Calculated properties

Task: estimate the r²SCAN result for Mg2In6Sn (space group P-1).
Answer: σ_abs/V for a small spherical nanoparticle in water at λ = 400–700 nm 5.9 μm²/μm³ and σ_abs/V for a small spherical nanoparticle in water at λ = 700–1350 nm 1.5 μm²/μm³

Task: estimate the r²SCAN result for Ba2Mg5Zn4 (space group C2/m).
Answer: σ_abs/V for a small spherical nanoparticle in water at λ = 400–700 nm 22 μm²/μm³ and σ_abs/V for a small spherical nanoparticle in water at λ = 700–1350 nm 4.8 μm²/μm³

Q: What does r²SCAN give for V3Fe4Zn (space group R-3m)?
A: The σ_abs/V for a small spherical nanoparticle in water at λ = 400–700 nm is 11 μm²/μm³ and the σ_abs/V for a small spherical nanoparticle in water at λ = 700–1350 nm is 4.9 μm²/μm³.

Q: What does r²SCAN give for Y2ZnGa9 (space group P4/mmm)?
A: The σ_abs/V for a small spherical nanoparticle in water at λ = 400–700 nm is 6.5 μm²/μm³ and the σ_abs/V for a small spherical nanoparticle in water at λ = 700–1350 nm is 2.0 μm²/μm³.

Task: estimate the r²SCAN result for Cu6ZnIn (space group P-6m2).
Answer: σ_abs/V for a small spherical nanoparticle in water at λ = 400–700 nm 28 μm²/μm³ and σ_abs/V for a small spherical nanoparticle in water at λ = 700–1350 nm 1.4 μm²/μm³

Task: estimate the r²SCAN result for YPt8P2 (space group C2/m).
Answer: σ_abs/V for a small spherical nanoparticle in water at λ = 400–700 nm 16 μm²/μm³ and σ_abs/V for a small spherical nanoparticle in water at λ = 700–1350 nm 4.6 μm²/μm³

Q: What does r²SCAN give for Pt5CdP (space group P4/mmm)?
A: The σ_abs/V for a small spherical nanoparticle in water at λ = 400–700 nm is 13 μm²/μm³ and the σ_abs/V for a small spherical nanoparticle in water at λ = 700–1350 nm is 3.8 μm²/μm³.

Q: What does r²SCAN give for CaLa2Ru6P6 (space group Immm)?
A: The σ_abs/V for a small spherical nanoparticle in water at λ = 400–700 nm is 16 μm²/μm³ and the σ_abs/V for a small spherical nanoparticle in water at λ = 700–1350 nm is 7.2 μm²/μm³.

Q: What does r²SCAN give for TaFe4Ag (space group F-43m)?
A: The σ_abs/V for a small spherical nanoparticle in water at λ = 400–700 nm is 14 μm²/μm³ and the σ_abs/V for a small spherical nanoparticle in water at λ = 700–1350 nm is 4.1 μm²/μm³.

Q: What does r²SCAN give for Hf4GaC2 (space group Cmcm)?
A: The σ_abs/V for a small spherical nanoparticle in water at λ = 400–700 nm is 14 μm²/μm³ and the σ_abs/V for a small spherical nanoparticle in water at λ = 700–1350 nm is 7.3 μm²/μm³.

Q: What does r²SCAN give for hexagonal YPdAl (space group P-62m)?
A: The σ_abs/V for a small spherical nanoparticle in water at λ = 400–700 nm is 19 μm²/μm³ and the σ_abs/V for a small spherical nanoparticle in water at λ = 700–1350 nm is 7.0 μm²/μm³.

Task: estimate the r²SCAN result for gamma-Rh2Zn11.
Answer: σ_abs/V for a small spherical nanoparticle in water at λ = 400–700 nm 11 μm²/μm³ and σ_abs/V for a small spherical nanoparticle in water at λ = 700–1350 nm 5.3 μm²/μm³

Task: estimate the r²SCAN result for TiNi15Sn4 (space group P4/mmm).
Answer: σ_abs/V for a small spherical nanoparticle in water at λ = 400–700 nm 17 μm²/μm³ and σ_abs/V for a small spherical nanoparticle in water at λ = 700–1350 nm 2.8 μm²/μm³

Q: What does r²SCAN give for B2 YbMg?
A: The σ_abs/V for a small spherical nanoparticle in water at λ = 400–700 nm is 31 μm²/μm³ and the σ_abs/V for a small spherical nanoparticle in water at λ = 700–1350 nm is 5.7 μm²/μm³.

Task: estimate the r²SCAN result for CuAu6In2 (space group P4_2/mnm).
Answer: σ_abs/V for a small spherical nanoparticle in water at λ = 400–700 nm 20 μm²/μm³ and σ_abs/V for a small spherical nanoparticle in water at λ = 700–1350 nm 2.3 μm²/μm³

Q: What does r²SCAN give for ZrInAl (space group I4_1/amd)?
A: The σ_abs/V for a small spherical nanoparticle in water at λ = 400–700 nm is 13 μm²/μm³ and the σ_abs/V for a small spherical nanoparticle in water at λ = 700–1350 nm is 4.9 μm²/μm³.